1. strontium germanate (SrGeO₃) (C2/c), negative charge carriers (e⁻): r²SCAN + SOC max. power factor/τ (T = 300 K) 2.7 ×10¹⁰ W/(m K² s), max. power factor/τ (T = 600 K) 7.4 ×10¹⁰ W/(m K² s), max. power factor/τ (T = 900 K) 13 ×10¹⁰ W/(m K² s)
2. Sc₀.₁In₀.₉NbO₄ (P2/c), statistically disordered mixed crystal: HSE06 bandgap to the lowest conduction state at the zone-edge wave vector (0, 0.5, 0) 4.89 eV, conduction band edge near k = (0.04, 0.5, −0.13) relative to the VBM 4.90 eV, conduction band edge near k = (0.23, 0, −0.4) relative to the VBM 4.94 eV, conduction band edge near k = (0.07, 0, −0.35) relative to the VBM 5.00 eV, conduction band edge near k = (0, 0.5, 0.33) relative to the VBM 5.01 eV, Eg to the CB edge at Γ 5.08 eV
3. Ge3Sb2O9 (P63/m): r²SCAN+rVV10 average Bader charge of Ge 2.52 e, average Bader charge of Sb 2.09 e, average Bader charge of O -1.30 e
4. SrCoGa₆ (P4/mmm): r2SCAN unscreened free-carrier plasma energy ħω_p 4.91 eV, smallest eigenvalue of the unscreened plasma frequency tensor 4.04 eV, lowest plasmon energy 13.92 eV, total solar absorptance of an opaque surface 38 %, fraction of daylight transmitted by a 10-nm-thick film 22 %, spectral width of the hyperbolic regime 0.00 eV
5. molybdenite (molybdenum disulfide) (P6₃/mmc), Zr_Mo defect: r²SCAN+rVV10 with HSE06 band edges E_ZPL (hole capture, initial charge -2) 0.77 eV, dFC (hole capture, initial charge state -2) 0.01 eV, peak photon energy emitted if hole capture by the -2 charge state is radiative 0.76 eV, emission FWHM at 300 K for hole capture in charge state -2 0.06 eV
6. AgHg₂GaS₄ (I-42m): LDA E_form -0.44 eV per atom
7. GdMn4Al8 (I4/mmm): r2SCAN colour parameter L* 75, a* value 2, b* 0.00, chroma (C*ab) 2
8. Ca₂AlCrO₅ (Ima2): r²SCAN+U (remark: without LO-TO splitting) ω_max(Γ) 822 cm-1